Computed values

crystal & symmetry & system & theory & remark & result \\
\hline
tetragonal tungsten boride W$_2$B & I4/mcm & Bi replacing W (Bi$_{W}$), 1 out of 16 & DFT (LDA) & - & density of states within about 0.4 eV of the Fermi level 0.520 states/eV per atom \\
RuPt2Ni2Al5 & P4mm & Sn substituting for Al (site 2 of 5), 20% Sn & DFT-r2SCAN & - & density of states within about 0.4 eV of the Fermi level 0.378 states/eV per atom \\
tetragonal intermetallic YPd$_3$Ga$_4$ & P4/mmm & Si replacing Ga (Si$_{Ga}$), 1 out of 16 & SG4 & - & density of states within about 0.4 eV of the Fermi level 0.468 states/eV per atom \\
monoclinic intermetallic BaCoGa$_2$ & P2$_1$/m & - & HISS & - & density of states within about 0.4 eV of the Fermi level 0.502 states/eV per atom \\
tetragonal intermetallic AgCuAl$_4$ & P4/mcc & - & DFT-PBEsol & - & density of states within about 0.4 eV of the Fermi level 0.318 states/eV per atom \\
orthorhombic magnesium copper tin sulfide MgCuSnS$_4$ & Imma & - & mBEEF & - & density of states within about 0.4 eV of the Fermi level 0.684 states/eV per atom \\
Fe2Pd3Ni3 & Pmmm & Zn substituting for Ni (site 2 of 3), 1 in 12 & DFT-r2SCAN & - & density of states within about 0.4 eV of the Fermi level 0.653 states/eV per atom; spin polarisation near the Fermi level -62.17 %; largest spin moment on one atom 3.432 μB \\
orthorhombic La$_2$PdPtIn$_2$Ga$_4$ & C222 & - & r2SCAN+D3(BJ) & - & density of states within about 0.4 eV of the Fermi level 0.434 states/eV per atom; energy of mixing from LaPdInGa2 and LaPtInGa2 in the I-4m2 structure -0.662 meV/atom \\
Sr3Ni4Sb4 & I-42m & Ca substituting for Sr, 1 in 9 & optB88-vdW & - & density of states within about 0.4 eV of the Fermi level 0.680 states/eV per atom \\
cubic Mn$_2$GeS$_4$ & Fd$\bar{3}$m & neutral S vacancy (V$_{S}$), 28-site supercell & DFT-PBEsol & doubtful & density of states within about 0.4 eV of the Fermi level 0.644 states/eV per atom; spin polarisation near the Fermi level -21.83 %; net spin moment of the cell 13.67 μB; largest spin moment on one atom 3.479 μB \\
cubic intermetallic Ta$_3$In & Pm$\bar{3}$n & neutral In on the Ta site (In$_{Ta}$), 32-site supercell & SOGGA11 & - & density of states within about 0.4 eV of the Fermi level 1.012 states/eV per atom \\
Nb2RhCo2 & P4/mbm & neutral Nb-on-Rh antisite, 30-atom cell & AM05 & - & density of states within about 0.4 eV of the Fermi level 0.804 states/eV per atom \\
gamma′-TaCo$_3$ & - & Si replacing Co (Si$_{Co}$), 1 out of 24 & DFT-HSE06 & - & density of states within about 0.4 eV of the Fermi level 0.350 states/eV per atom \\
tetragonal intermetallic Pd$_9$Cu$_2$Bi & P4/mmm & - & HSE12 & - & density of states within about 0.4 eV of the Fermi level 0.436 states/eV per atom \\
hexagonal intermetallic Ru$_7$Co$_3$ & P$\bar{6}$m2 & Ga replacing Co (Ga$_{Co}$) (site 2 of 2), doped with 16.7% gallium & DFT (LDA) & - & density of states within about 0.4 eV of the Fermi level 1.044 states/eV per atom; spin polarisation near the Fermi level -3.64 %; net spin moment of the cell 5.077 μB; largest spin moment on one atom 1.071 μB \\
monoclinic intermetallic Zr$_2$Cu$_2$Ga$_3$ & P2$_1$/m & neutral Zr interstitial (Zr$_{i}$), 28-site supercell & DFT-PBEsol & - & density of states within about 0.4 eV of the Fermi level 0.411 states/eV per atom \\
hexagonal intermetallic Lu$_3$NiGa$_2$In$_3$ & P$\bar{6}$2m & - & DFT-r2SCAN & - & density of states within about 0.4 eV of the Fermi level 0.274 states/eV per atom \\
TaSe4 & C2/c & - & DFT-PBEsol & - & density of states within about 0.4 eV of the Fermi level 0.271 states/eV per atom \\
Pu2SeS & P4/mmm & - & PBEsol+SOC & - & density of states within about 0.4 eV of the Fermi level 2.396 states/eV per atom; largest spin moment on one atom 4.800 μB; largest orbital moment on one atom, in size 2.220 μB; energy of mixing from PuSe and PuS in the Fm-3m structure 32.76 meV/atom \\
tetragonal intermetallic Nb$_{10}$CrRe & I4/mmm & - & DFT (LDA) & - & density of states within about 0.4 eV of the Fermi level 1.113 states/eV per atom \\
Ba3Sr3AgZn2 & P31m & In substituting for Zn, 1 in 6 & DFT-HSE06 & - & density of states within about 0.4 eV of the Fermi level 1.017 states/eV per atom \\
monoclinic intermetallic Y$_4$ZrTiZn$_6$ & C2/m & - & DFT-r2SCAN & doubtful: two programs disagree under PBEsol & density of states within about 0.4 eV of the Fermi level 0.636 states/eV per atom; largest spin moment on one atom 1.538 μB \\
tetragonal intermetallic ScPd$_{12}$Sn$_3$ & P4/mmm & - & r2SCAN-L & doubtful: the average over energy may be far from the value at the Fermi level itself, and can even change the other way & density of states within about 0.4 eV of the Fermi level 0.400 states/eV per atom \\
Nb9Fe2Ru & C2/m & +2% biaxial strain in the (001) plane, other dimensions held & optB88-vdW & - & density of states within about 0.4 eV of the Fermi level 0.886 states/eV per atom \\
monoclinic ZrSnS$_2$TeSe & Cc & (1,1) superlattice & rVV10 & - & density of states within about 0.4 eV of the Fermi level 0.241 states/eV per atom \\
monoclinic intermetallic FeCoPd$_4$Ni$_{10}$ & C2/m & - & DFT-HSE06 & - & density of states within about 0.4 eV of the Fermi level 0.330 states/eV per atom; spin polarisation near the Fermi level -37.65 %; largest spin moment on one atom 3.376 μB \\
TaNbRu4Rh2 & Pmm2 & neutral Nb vacancy, 32-atom cell & MS-B86bl & - & density of states within about 0.4 eV of the Fermi level 1.025 states/eV per atom \\
rhombohedral intermetallic Ti$_2$TaRu$_4$Al & R3m & - & HSE12 & - & density of states within about 0.4 eV of the Fermi level 0.030 states/eV per atom \\
hexagonal intermetallic ZrAuCu & P$\bar{6}$m2 & Pd replacing Au (Pd$_{Au}$), doped with 11.1% palladium & HSE03 & - & density of states within about 0.4 eV of the Fermi level 0.581 states/eV per atom \\
orthorhombic TcF$_2$Cl$_2$ & Cmmm & neutral Tc on the Cl site (Tc$_{Cl}$), 30-site supercell & rVV10 & - & density of states within about 0.4 eV of the Fermi level 0.811 states/eV per atom \\
tetragonal intermetallic TiCo$_2$Cu & P4/mmm & - & DFT (LDA) & - & density of states within about 0.4 eV of the Fermi level 0.885 states/eV per atom; spin polarisation near the Fermi level -34.38 %; largest spin moment on one atom 0.369 μB \\
tetragonal intermetallic IrAl & P4/mmm & - & DFT (LDA) & - & density of states within about 0.4 eV of the Fermi level 0.351 states/eV per atom \\